formula	space group	system	experimental value	functional	remark	result
Ba2ScSbO6	Fm-3m	-	Ba2ScSbO6 (tetragonal): static permittivity = 24.3 (at 1 MHz)	r²SCAN	-	static permittivity 20
pyrochlore Bi2Ru2O7(100)/cubic MgTe2(100) interface	-	-	-	r2SCAN+rVV10	-	shortest distance across 2.73 Å
CaRhIn5	P4/mmm, No. 123	-	-	r²SCAN	-	resistivity times mean free path along worst axis 20.1 ×10⁻¹⁶ Ω m²
WMoS4	P-6m2	-	-	r2SCAN+rVV10	-	shear modulus 41.4 GPa; Young's modulus 101 GPa; Poisson ratio 0.22; density 6.24 g/cm³; hydrostatic bulk modulus 40.9 GPa; universal anisotropy index 5.9
Nb5Si2As	I4/mcm, No. 140	-	-	r²SCAN	-	colour CIELAB (L*) 76; colour CIELAB (a*) 1; colour CIELAB (b*) 3; colour CIELAB (C*) 3
Y2RhSi2	C2/m, No. 12	-	-	r²SCAN	without LO-TO splitting	top optical phonon 348 cm-1
Ti (titanium)	P6/mmm, No. 191	-	-	r²SCAN	-	mean Bader charge (Ti) 0.07 e
Ca2MgSi2O7	P21/c	(10-1) surface, ending in half a plane of O over Ca, half a plane of O and Mg	-	r²SCAN	-	outer atoms move out from slab middle (O) -0.14 Å
ordered Ge0.5Si0.5S2	I-4, No. 82	S on the Ge site	-	r2SCAN with HSE06 band edges	-	unpaired electrons (charge +2) 0.00; unpaired electrons (charge +1) 1; unpaired electrons (charge 0) 0.00; unpaired electrons (charge -1) 1; unpaired electrons (charge -2) 0.00
CuCrTiS4	P2/m, No. 10	-	-	r²SCAN	-	mean Bader charge (Cu) 0.68 e; mean Bader charge (Cr) 1.38 e; mean Bader charge (Ti) 1.83 e; mean Bader charge (S) -0.97 e
L11 NiCu	-	-	-	revTPSS	-	energy of formation 0.0 eV/atom
rock-salt KF(100)/cubic LaAlO3(100) interface	-	-	-	r2SCAN+rVV10	-	work of separation 1.81 J/m²; shortest distance across 1.90 Å; interface dipole -3.10 eV